At the r2SCAN+rVV10 level, AuZn (111) on top of rhombohedral Ga₂O₃ (0001) (remark: this method failed a lab check: work of separation) shows a work per unit area to separate the interface into two free surfaces of 1.56 J/m2.
According to r2SCAN+rVV10, IrO₂ (101) on top of PdSe (110) (remark: this method failed a lab check: work of separation) has a work per unit area to separate the interface into two free surfaces of 0.53 J/m2.
At the r2SCAN+rVV10 level, the Cu (111)–SrVO₃ (110) (cubic perovskite type) interface shows a reversible work per unit area to separate the interface into two free surfaces of 1.04 J/m2, a W_adh (upper limit 2 × metal surface energy) of 1.04 J/m2, a contact angle of 116 degrees and a separation between the metal and substrate slabs of 1.55 angstrom.
According to r2SCAN+rVV10, I4/mmm In(110) on I4/mcm Mo5Ge3(110) has a work per unit area to separate the interface into two free surfaces of 2.33 J/m2, a shortest interatomic distance across the interface of 2.80 angstrom and a work function of In minus that of Mo₅Ge₃ of -0.351 eV.
At the r2SCAN+rVV10 level, ZnTe (110) on top of Y₂Si₂O₇ (110) shows a work per unit area to separate the interface into two free surfaces of 0.391 J/m2, a shortest interatomic distance across the interface of 2.01 angstrom and an interface dipole potential step ΔV of 0.618 eV.
According to r2SCAN+rVV10, Ru (0001) on top of W₅Si₃ (101) has a work per unit area to separate the interface into two free surfaces of 5.33 J/m2, a shortest interatomic distance across the interface of 2.42 angstrom and a work function of Ru minus that of W₅Si₃ of 0.30 eV.
At the r2SCAN+rVV10 level, Fm-3m ThN(100) on Fd-3m TiW(100) [bcc (100)], fit 3 shows a work per unit area to separate the interface into two free surfaces of 2.57 J/m2, a shortest interatomic distance across the interface of 2.10 angstrom and a work function of ThN minus that of TiW of -1.28 eV.
At the r2SCAN+rVV10 level, Pm-3m YMg(111) on P21/c MoO2(010) shows a work per unit area to separate the interface into two free surfaces of 4.11 J/m2, a shortest interatomic distance across the interface of 2.07 angstrom and a work function of YMg minus that of MoO₂ of -3.22 eV.
At the r2SCAN+rVV10 level, Zr₂Se (110) on top of KI (100) (remark: this method failed a lab check: work of separation) shows a work per unit area to separate the interface into two free surfaces of 0.52 J/m2.
At the r2SCAN+rVV10 level, NiTe₂ (0001) on top of body-centered cubic W (110), lattice match 3 shows a work per unit area to separate the interface into two free surfaces of 2.40 J/m2, a shortest interatomic distance across the interface of 2.67 angstrom and a work function of NiTe₂ minus that of W of -0.399 eV.
At the r2SCAN+rVV10 level, MgCl₂ (0001) on top of HfSe₃ (001) shows a work per unit area to separate the interface into two free surfaces of 0.211 J/m2, a shortest interatomic distance across the interface of 3.56 angstrom and an interface dipole potential step ΔV of -0.00364 eV.
According to r2SCAN+rVV10, Ta₃Al₂C (100) on top of hexagonal CdS (112̄0) (remark: this method failed a lab check: work of separation) has a work per unit area to separate the interface into two free surfaces of 1.84 J/m2.
According to r2SCAN+rVV10, Si (100) on top of SiS₂ (110) has a work per unit area to separate the interface into two free surfaces of 0.294 J/m2, a shortest interatomic distance across the interface of 2.19 angstrom and an interface dipole potential step ΔV of -0.0156 eV.
According to r2SCAN+rVV10, P-3m1 MgBr2(0001) on Cmcm BaPdS2(010) has a work per unit area to separate the interface into two free surfaces of 0.244 J/m2, a shortest interatomic distance across the interface of 3.35 angstrom and an interface dipole potential step ΔV of -0.00737 eV.
According to r2SCAN+rVV10, Mg₂NF (101) on top of ZnO (101̄0) has a work per unit area to separate the interface into two free surfaces of 1.77 J/m2, a shortest interatomic distance across the interface of 1.94 angstrom and an interface dipole potential step ΔV of -2.01 eV.
At the r2SCAN+rVV10 level, AlN (0001)B on top of hexagonal MoTe₂ (0001), lattice match 2 shows a work per unit area to separate the interface into two free surfaces of 0.844 J/m2, a shortest interatomic distance across the interface of 2.67 angstrom and an interface dipole potential step ΔV of 0.0744 eV.
According to r2SCAN+rVV10, Fddd RuGa2(010) on C2/m Lu2Si2O7(010) has a work per unit area to separate the interface into two free surfaces of 1.15 J/m2, a shortest interatomic distance across the interface of 1.95 angstrom and an interface dipole potential step ΔV of 2.33 eV.
At the r2SCAN+rVV10 level, P63/mmc Sr(0001) on Cmcm ZrSi2(001) shows a work per unit area to separate the interface into two free surfaces of 1.52 J/m2, a shortest interatomic distance across the interface of 2.91 angstrom and a work function of Sr minus that of ZrSi₂ of -1.58 eV.
According to r2SCAN+rVV10, Cr (111) on top of Pt (111) has a work per unit area to separate the interface into two free surfaces of 4.88 J/m2, a shortest interatomic distance across the interface of 2.48 angstrom and a work function of Cr minus that of Pt of -2.09 eV.
At the r2SCAN+rVV10 level, P-3m1 Ba5Ta4O15(0001) on P63/mmc ScAl3C3(0001) shows a work per unit area to separate the interface into two free surfaces of 1.72 J/m2, a shortest interatomic distance across the interface of 2.08 angstrom and an interface dipole potential step ΔV of -0.35 eV.
According to r2SCAN+rVV10, PbTe (111) on top of Cs₂S₃ (110) has a work per unit area to separate the interface into two free surfaces of 0.406 J/m2, a shortest interatomic distance across the interface of 2.91 angstrom and an interface dipole potential step ΔV of 0.804 eV.
At the r2SCAN+rVV10 level, the Zn (0001)–TiSi (001) (FeB type) interface shows a reversible work per unit area to separate the interface into two free surfaces of 2.01 J/m2, a W_adh (upper limit 2 × metal surface energy) of 1.15 J/m2, a contact angle of 0 degrees and a separation between the metal and substrate slabs of 1.89 angstrom.
At the r2SCAN+rVV10 level, hexagonal La (0001) on top of VP (101̄0) shows a work per unit area to separate the interface into two free surfaces of 2.78 J/m2, a shortest interatomic distance across the interface of 2.85 angstrom and a work function of La minus that of VP of -1.46 eV.
At the r2SCAN+rVV10 level, TiO (001) on top of ZrSi₂ (010), lattice match 2 shows a work per unit area to separate the interface into two free surfaces of 3.19 J/m2, a shortest interatomic distance across the interface of 2.50 angstrom and a work function of TiO minus that of ZrSi₂ of -2.51 eV.
According to r2SCAN+rVV10, Li (100) on top of Ni₃Si (100), lattice match 4 has a work per unit area to separate the interface into two free surfaces of 2.73 J/m2, a shortest interatomic distance across the interface of 2.45 angstrom and a work function of Li minus that of Ni₃Si of -1.95 eV.
At the r2SCAN+rVV10 level, La₂Zr₂O₇ (110) on top of CdP₂ (100) shows a work per unit area to separate the interface into two free surfaces of 0.57 J/m2, a shortest interatomic distance across the interface of 2.21 angstrom and an interface dipole potential step ΔV of -0.89 eV.
According to r2SCAN+rVV10, MoSi₂ (001) on top of MnSb (101̄0), lattice match 2 has a work per unit area to separate the interface into two free surfaces of 1.56 J/m2, a shortest interatomic distance across the interface of 2.38 angstrom and a work function of MoSi₂ minus that of MnSb of -0.0818 eV.
According to r2SCAN+rVV10, Rh (111) on top of Sn (110) has a work per unit area to separate the interface into two free surfaces of 3.26 J/m2, a shortest interatomic distance across the interface of 2.55 angstrom and a work function of Rh minus that of Sn of 0.60 eV.
At the r2SCAN+rVV10 level, Na (110) on top of Np (010) shows a work per unit area to separate the interface into two free surfaces of 1.11 J/m2, a shortest interatomic distance across the interface of 3.17 angstrom and a work function of Na minus that of Np of -0.731 eV.
At the r2SCAN+rVV10 level, Pt3Sn(111) on AlN(10−10) (wurtzite structure) (remark: this method failed its lab check) shows a reversible work per unit area to separate the interface into two free surfaces of 2.51 J/m2, a W_adh (upper limit 2 × metal surface energy) of 2.51 J/m2 and a contact angle of 62 degrees.
At the r2SCAN+rVV10 level, BiSe₂ (101̄) on top of LaP (100) shows a work per unit area to separate the interface into two free surfaces of 1.34 J/m2, a shortest interatomic distance across the interface of 2.24 angstrom and an interface dipole potential step ΔV of 0.739 eV.
At the r2SCAN+rVV10 level, InP (110) on top of K₂Te (110) shows a work per unit area to separate the interface into two free surfaces of 0.57 J/m2, a shortest interatomic distance across the interface of 2.96 angstrom and an interface dipole potential step ΔV of 1.81 eV.